DFT results

compound	symmetry	system	method	calculated band gap [eV]	expt.
FePd2Sb2	P-6m2	-	DFT (r2SCAN)	0.00	-
NbTe2	P63/mmc	-	r²SCAN+rVV10	0.00	NbTe2 (C2/m): band gap 0 eV (a metal, no gap)
BeHgMgTe3	Imm2	-	revPBE0	2.47	-
Zr3N2	R-3m	-2.4% uniaxial strain along [1-100]	HSEsol	0.00	-
Zr2Ni2GeSb	I-42d	-	DFT-PBEsol	0.00	-
MgZr4O9	C2/m	-	DFT (r2SCAN)	4.28	-
LiAsF6	Fm-3m	on the lattice of LiPF6	DD-PBE0	13.06	-
zinc-blende GaP	F-43m	-	HSEsol	2.14	band gap 2.24 eV (sphalerite, 298 K)
BaNi3Sb2	C2/m	-	DFT (r2SCAN)	0.00	-
KAg2Br3	Pmmn	-	hybrid DFT (HSE06)	2.91	-
LiPbClF2	Cmcm	-	hybrid DFT (HSE06)	5.42	-
Ag2ZnBr2I2	P1	-	hybrid DFT (HSE06)	3.20	-